First-principles data

formula	symmetry	theory	remark	result
B6 Cr2 Pa1	Immm	r²SCAN	-	elongation ratio of the Wulff shape 1.11; flatness of the equilibrium crystal habit 1.1; proportion of the equilibrium particle surface occupied by the dominant facet type 45 %; surface energy weighted by Wulff facet area fractions 2.82 J m-2; 5 nm particle formation energy -0.405 eV/atom; sphericity of the equilibrium crystal shape 0.94
Sc4Mg	I4/mmm	r2SCAN+rVV10	-	elongation ratio of the Wulff shape 1; flatness of the equilibrium crystal habit 1.113; surface energy weighted by Wulff facet area fractions 1.30 J m-2; 5 nm particle formation energy 0.264 eV/atom; sphericity of the equilibrium crystal shape 0.94
Bi3 Te1	Pmm2	r2SCAN+rVV10	with most of the surface rearranged	elongation ratio of the Wulff shape 1.07; flatness of the equilibrium crystal habit 1.001; proportion of the equilibrium particle surface occupied by the dominant facet type 22 %; surface energy weighted by Wulff facet area fractions 0.34 J m-2; 5 nm particle formation energy 0.066 eV/atom; sphericity of the equilibrium crystal shape 0.96
NaNi3H6	C2/m	r²SCAN	-	elongation ratio of the Wulff shape 1.01; flatness of the equilibrium crystal habit 1.34; proportion of the equilibrium particle surface occupied by the dominant facet type 30 %; surface energy weighted by Wulff facet area fractions 0.60 J m-2; 5 nm particle formation energy -0.080 eV/atom; sphericity of the equilibrium crystal shape 0.91